DFT results

At the DFT-HSE06 level, a disordered solid solution of IrAs2.25Sb0.75 (space group Im-3) shows an energy gap E_g (VBM → CB at P) of 0.70 eV and a band gap from the valence band maximum to the conduction band edge near k = (0.23, 0.21, 0) of 0.75 eV.